orthorhombic SnZnCs<sub>2</sub> (Cmcm); DFT-r2SCAN; unsigned quadrupole coupling constant (QCC) of Zn: 38.3 MHz; frequency of the uppermost Zn NQR line: 11.2 MHz; electric field gradient V<sub>zz</sub> at Sn: 1.76 ×10²¹ V/m²; asymmetry parameter η of the Sn EFG tensor: 0.43
monoclinic C<sub>14</sub>H<sub>10</sub>Cl<sub>2</sub>Cu<sub>2</sub>N<sub>4</sub> (P2<sub>1</sub>/c); r2SCAN+rVV10; unsigned quadrupole coupling constant (QCC) of Cl: 11.9 MHz; frequency of the uppermost Cl NQR line: 6.17 MHz
Ba2CoRhO6 (I4/mmm); r2SCAN+U; unsigned quadrupole coupling constant (QCC) of Co: 101 MHz; frequency of the uppermost Co NQR line: 21.7 MHz; electric field gradient V<sub>zz</sub> at Rh: -1.79 ×10²¹ V/m²; asymmetry parameter η of the Rh EFG tensor: 0.00
SrTiIr (P4/nmm); DFT-r2SCAN; unsigned quadrupole coupling constant (QCC) of Ti: 16.4 MHz; frequency of the uppermost Ti NQR line: 3.52 MHz
monoclinic TcNa<sub>3</sub>KO<sub>5</sub> (C2/m); DFT-r2SCAN; unsigned quadrupole coupling constant (QCC) of Tc: 70.0 MHz; frequency of the uppermost Tc NQR line: 10.9 MHz
rhombohedral Ti<sub>2</sub>AsN (R3m); DFT-r2SCAN; unsigned quadrupole coupling constant (QCC) of N: 0.258 MHz; frequency of the uppermost N NQR line: 0.193 MHz
SrZr4(AsO4)6 (R-3); DFT-r2SCAN; unsigned quadrupole coupling constant (QCC) of As: 15.1 MHz; frequency of the uppermost As NQR line: 8.17 MHz
orthorhombic PdBa<sub>2</sub>Ge (Amm2); DFT-r2SCAN; unsigned quadrupole coupling constant (QCC) of Ge: 14.2 MHz; frequency of the uppermost Ge NQR line: 2.33 MHz
monoclinic CuRuLa<sub>4</sub> (C2/c); DFT-r2SCAN; unsigned quadrupole coupling constant (QCC) of Cu: 8.89 MHz; frequency of the uppermost Cu NQR line: 4.87 MHz
monoclinic MgICl (C2/m); r2SCAN+rVV10; unsigned quadrupole coupling constant (QCC) of I: 63.1 MHz; frequency of the uppermost I NQR line: 16.7 MHz; electric field gradient V<sub>zz</sub> at Cl: -3.75 ×10²¹ V/m²; asymmetry parameter η of the Cl EFG tensor: 0.55; unsigned quadrupole coupling constant (QCC) of Cl: 7.41 MHz; frequency of the uppermost Cl NQR line: 3.89 MHz
orthorhombic NH<sub>4</sub>InI<sub>3</sub> (Pmm2); r2SCAN+rVV10; unsigned quadrupole coupling constant (QCC) of In: 45.8 MHz; frequency of the uppermost In NQR line: 7.62 MHz
orthorhombic Rh<sub>5</sub>La<sub>2</sub>B<sub>4</sub> (Fmmm); DFT-r2SCAN; unsigned quadrupole coupling constant (QCC) of B: 0.521 MHz; frequency of the uppermost B NQR line: 0.280 MHz
trigonal CoMgKCl<sub>6</sub> (P312); r2SCAN+U+rVV10; unsigned quadrupole coupling constant (QCC) of Mg: 1.88 MHz; frequency of the uppermost Mg NQR line: 0.563 MHz; electric field gradient V<sub>zz</sub> at Co: 0.54 ×10²¹ V/m²; asymmetry parameter η of the Co EFG tensor: 0.04; unsigned quadrupole coupling constant (QCC) of Co: 5.53 MHz; frequency of the uppermost Co NQR line: 1.18 MHz
triclinic SrVP<sub>2</sub>O<sub>8</sub> (P-1); r2SCAN+U; unsigned quadrupole coupling constant (QCC) of V: 10.2 MHz; frequency of the uppermost V NQR line: 2.11 MHz
monoclinic MoLaCa<sub>2</sub>O<sub>6</sub> (P2<sub>1</sub>/c); r2SCAN+U; unsigned quadrupole coupling constant (QCC) of La: 67.8 MHz; frequency of the uppermost La NQR line: 14.0 MHz; electric field gradient V<sub>zz</sub> at Mo: 4.92 ×10²¹ V/m²; asymmetry parameter η of the Mo EFG tensor: 0.77; unsigned quadrupole coupling constant (QCC) of Mo: 2.62 MHz; frequency of the uppermost Mo NQR line: 0.719 MHz
orthorhombic GaKRb<sub>2</sub>Sb<sub>2</sub> (Ibam); r2SCAN+rVV10; unsigned quadrupole coupling constant (QCC) of K: 3.60 MHz; frequency of the uppermost K NQR line: 2.07 MHz; electric field gradient V<sub>zz</sub> at Ga: 0.56 ×10²¹ V/m²; asymmetry parameter η of the Ga EFG tensor: 0.82; unsigned quadrupole coupling constant (QCC) of Ga: 2.33 MHz; frequency of the uppermost Ga NQR line: 1.29 MHz